DFT results

Crystal; Space group; Method; Result
tetragonal SrIrAl4Si2; P4/mmm, no. 123; r2SCAN meta-GGA; "volume of the conventional unit cell 147.7 Å³; number of formula units Z 1"
KClO3 phase II; R3m; r2SCAN meta-GGA; "unit cell volume (hexagonal axes) 243.0 Å³; number of formula units Z 3"
triclinic W2(HPO4)3(PO4); P1, no. 1; r2SCAN+U; volume of the unit cell (25 atoms) 286.8 Å³
orthorhombic Ag2O3; Fdd2, no. 43; r2SCAN meta-GGA; unit-cell volume (Z = 8) 499.7 Å³
monoclinic Mg2BeO3; Cc, no. 9; HSE06 hybrid DFT; cell volume (24 atoms) 238.2 Å³
tetragonal SrCu2GeS4; I-42m, no. 121; PBEsol+D3(BJ); "unit cell volume 300.5 Å³; number of formula units Z 2"
MgZnHg4Se4Te2; Cm; r2SCAN meta-GGA; "volume of the conventional unit cell 711.5 Å³; number of formula units Z 2; volume per atom 29.65 Å³"
cubic Co3Si; Fm-3m, no. 225; GGA-PBEsol; "unit cell volume (Z = 4) 167.1 Å³; volume per atom 10.45 Å³"